Simulation summary

At the r²SCAN+U level, BaFeIrO6 (space group P312) (remark: may be too low, without LO-TO splitting) shows a highest phonon frequency of 710 cm-1.

At the r²SCAN+U level, Ti2MnZnO6 (space group R3, no. 146) shows a highest phonon frequency of 742 cm-1, a highest longitudinal phonon frequency at gamma of 734 cm-1, a mean phonon frequency of 360 cm-1, a Debye temperature of the mean phonon frequency of 690 K, a widest phonon gap of 0 cm-1 and a zero point energy of 66.9 meV/atom.

According to r²SCAN+rVV10, ThCaCs2Te4 (space group P2/m, no. 10) has a highest phonon frequency of 196 cm-1, a highest longitudinal phonon frequency at gamma of 196 cm-1, a mean phonon frequency of 89 cm-1, a Debye temperature of the mean phonon frequency of 171 K, a widest phonon gap of 0 cm-1 and a zero point energy of 16.6 meV/atom.

According to r²SCAN+rVV10, BaNiO3-type barium zirconium selenide (remark: has imaginary modes; may be too low, without LO-TO splitting) has a highest phonon frequency of 305 cm-1.

According to r²SCAN+rVV10, BaYAgSe2S (space group Cmcm) has a highest phonon frequency of 286 cm-1, a highest longitudinal phonon frequency at gamma of 279 cm-1, a mean phonon frequency of 135 cm-1, a Debye temperature of the mean phonon frequency of 258 K, a widest phonon gap of 7 cm-1 and a zero point energy of 25.1 meV/atom.

At the DFT-r2SCAN level, RuCa3O6 (space group P21/c, no. 14) (remark: may be too low, without LO-TO splitting) shows a highest phonon frequency of 723 cm-1.

At the r²SCAN+U level, Mo3Ni2O8 (space group P63mc, no. 186) shows a highest phonon frequency of 837 cm-1, a mean phonon frequency of 396 cm-1, a Debye temperature of the mean phonon frequency of 760 K, a widest phonon gap of 73 cm-1, a zero point energy of 73.7 meV/atom and an isochoric specific heat at 298 K of 0.444 J/(g K).

According to r²SCAN+rVV10, PtRb2S2 (space group Immm, no. 71) has a highest phonon frequency of 356 cm-1, a mean phonon frequency of 157 cm-1, a Debye temperature of the mean phonon frequency of 300 K, a widest phonon gap of 71 cm-1, a zero point energy of 29.1 meV/atom and an isochoric specific heat at 298 K of 0.272 J/(g K).

According to DFT-r2SCAN, MoGe2 (space group Pnma) (remark: may be too low, without LO-TO splitting) has a highest phonon frequency of 316 cm-1.

At the DFT-r2SCAN level, CoMo2B2 (space group Immm, no. 71) shows a highest phonon frequency of 676 cm-1, a mean phonon frequency of 355 cm-1, a Debye temperature of the mean phonon frequency of 682 K, a widest phonon gap of 150 cm-1, a zero point energy of 66.1 meV/atom and an isochoric specific heat at 298 K of 0.353 J/(g K).

According to DFT-r2SCAN, CaIrTeO6 (space group P-31c) has a highest phonon frequency of 695 cm-1, a mean phonon frequency of 379 cm-1, a Debye temperature of the mean phonon frequency of 727 K, a widest phonon gap of 100 cm-1, a zero point energy of 70.5 meV/atom and an isochoric specific heat at 298 K of 0.365 J/(g K).

At the DFT-r2SCAN level, Au3Sc (space group Pmmn, no. 59) shows a highest phonon frequency of 214 cm-1, a mean phonon frequency of 112 cm-1, a Debye temperature of the mean phonon frequency of 214 K, a widest phonon gap of 60 cm-1, a zero point energy of 20.8 meV/atom and an isochoric specific heat at 298 K of 0.152 J/(g K).

According to DFT-r2SCAN, GaPO3S (space group P1, no. 1) has a highest phonon frequency of 1151 cm-1, a highest longitudinal phonon frequency at gamma of 1148 cm-1, a mean phonon frequency of 441 cm-1, a Debye temperature of the mean phonon frequency of 847 K, a widest phonon gap of 316 cm-1 and a zero point energy of 82.1 meV/atom.

At the r²SCAN+U level, hexagonal elpasolite CrNaCs2F6 shows a highest phonon frequency of 570 cm-1, a highest longitudinal phonon frequency at gamma of 568 cm-1, a mean phonon frequency of 230 cm-1, a Debye temperature of the mean phonon frequency of 442 K, a widest phonon gap of 91 cm-1 and a zero point energy of 42.8 meV/atom.

At the DFT-r2SCAN level, magnesia (MgO) (space group Ibam, no. 72) shows a highest phonon frequency of 727 cm-1, a highest longitudinal phonon frequency at gamma of 727 cm-1, a mean phonon frequency of 406 cm-1, a Debye temperature of the mean phonon frequency of 779 K, a widest phonon gap of 0 cm-1 and a zero point energy of 75.5 meV/atom. When MgO (Fm-3m) is measured, the zone-centre LO phonon is 728 cm⁻¹ and the Debye temperature is 945 K (300 K, from elastic constants).

According to DFT-r2SCAN, InPdSr (space group Pnma, no. 62) has a highest phonon frequency of 152 cm-1, a mean phonon frequency of 99 cm-1, a Debye temperature of the mean phonon frequency of 190 K, a widest phonon gap of 0 cm-1, a zero point energy of 18.4 meV/atom and an isochoric specific heat at 298 K of 0.237 J/(g K).

According to DFT-r2SCAN, calcium copper silicate (CaCuSi4O10) (space group P4/ncc, no. 130) has a highest phonon frequency of 1293 cm-1, a mean phonon frequency of 499 cm-1, a Debye temperature of the mean phonon frequency of 958 K, a widest phonon gap of 174 cm-1, a zero point energy of 92.9 meV/atom and an isochoric specific heat at 298 K of 0.684 J/(g K).

At the r²SCAN+U level, GeV2O4F2 (space group Pnma, no. 62) shows a highest phonon frequency of 836 cm-1, a mean phonon frequency of 388 cm-1, a Debye temperature of the mean phonon frequency of 745 K, a widest phonon gap of 79 cm-1, a zero point energy of 72.2 meV/atom and an isochoric specific heat at 298 K of 0.599 J/(g K).

At the r²SCAN+U level, SFRO (Sr2FeReO6) (space group C2/m, no. 12) (remark: has imaginary modes; may be too low, without LO-TO splitting) shows a highest phonon frequency of 729 cm-1.

At the DFT-r2SCAN level, AlLiB14 (space group Imma, no. 74) shows a highest phonon frequency of 1078 cm-1, a mean phonon frequency of 652 cm-1, a Debye temperature of the mean phonon frequency of 1251 K, a widest phonon gap of 8 cm-1, a zero point energy of 121.3 meV/atom and an isochoric specific heat at 298 K of 1.04 J/(g K).

According to DFT-r2SCAN, O3-RhNaO2 (space group R-3m, no. 166) has a highest phonon frequency of 621 cm-1, a highest longitudinal phonon frequency at gamma of 621 cm-1, a mean phonon frequency of 354 cm-1, a Debye temperature of the mean phonon frequency of 679 K, a widest phonon gap of 73 cm-1 and a zero point energy of 65.9 meV/atom.

At the r²SCAN+rVV10 level, Sr5P8 (space group C2/m, no. 12) shows a highest phonon frequency of 474 cm-1, a highest longitudinal phonon frequency at gamma of 474 cm-1, a mean phonon frequency of 207 cm-1, a Debye temperature of the mean phonon frequency of 397 K, a widest phonon gap of 40 cm-1 and a zero point energy of 38.5 meV/atom.

According to DFT-r2SCAN, CuAsTe (space group Pnma, no. 62) (remark: may be too low, without LO-TO splitting) has a highest phonon frequency of 247 cm-1.

According to DFT-r2SCAN, Zr2FePdBi2 (space group I-42d) has a highest phonon frequency of 268 cm-1, a highest longitudinal phonon frequency at gamma of 267 cm-1, a mean phonon frequency of 150 cm-1, a Debye temperature of the mean phonon frequency of 287 K, a widest phonon gap of 15 cm-1 and a zero point energy of 27.9 meV/atom.

According to DFT-r2SCAN, Ir3Ca5O12 (space group P-62m, no. 189) (remark: may be too low, without LO-TO splitting) has a highest phonon frequency of 672 cm-1.

According to r²SCAN+rVV10, NiTaS5 (space group Cmcm, no. 63) has a highest phonon frequency of 368 cm-1, a mean phonon frequency of 239 cm-1, a Debye temperature of the mean phonon frequency of 459 K, a widest phonon gap of 0 cm-1, a zero point energy of 44.5 meV/atom and an isochoric specific heat at 298 K of 0.387 J/(g K).

According to DFT-r2SCAN, LaPN2 (space group C2/c, no. 15) has a highest phonon frequency of 1089 cm-1, a highest longitudinal phonon frequency at gamma of 1089 cm-1, a mean phonon frequency of 355 cm-1, a Debye temperature of the mean phonon frequency of 682 K, a widest phonon gap of 380 cm-1 and a zero point energy of 66.1 meV/atom.

At the r²SCAN+rVV10 level, CuAg2AsSe4 (space group I-4, no. 82) (remark: has imaginary modes; may be too low, without LO-TO splitting) shows a highest phonon frequency of 256 cm-1.

According to DFT-r2SCAN, MgWO4 (space group P2/c) has a highest phonon frequency of 930 cm-1, a highest longitudinal phonon frequency at gamma of 929 cm-1, a mean phonon frequency of 407 cm-1, a Debye temperature of the mean phonon frequency of 780 K, a widest phonon gap of 0 cm-1 and a zero point energy of 75.6 meV/atom.

According to DFT-r2SCAN, sodium octafluorotantalate (Na3TaF8) (space group C2/c, no. 15) has a highest phonon frequency of 614 cm-1, a highest longitudinal phonon frequency at gamma of 614 cm-1, a mean phonon frequency of 278 cm-1, a Debye temperature of the mean phonon frequency of 534 K, a widest phonon gap of 30 cm-1 and a zero point energy of 51.8 meV/atom.

According to r²SCAN+U, Mn2SrF6 (space group C2/m, no. 12) has a highest phonon frequency of 474 cm-1, a highest longitudinal phonon frequency at gamma of 474 cm-1, a mean phonon frequency of 228 cm-1, a Debye temperature of the mean phonon frequency of 437 K, a widest phonon gap of 0 cm-1 and a zero point energy of 42.3 meV/atom.

According to DFT-r2SCAN, InPdAgO4 (space group Imma, no. 74) has a highest phonon frequency of 585 cm-1, a highest longitudinal phonon frequency at gamma of 577 cm-1, a mean phonon frequency of 327 cm-1, a Debye temperature of the mean phonon frequency of 628 K, a widest phonon gap of 0 cm-1 and a zero point energy of 60.9 meV/atom.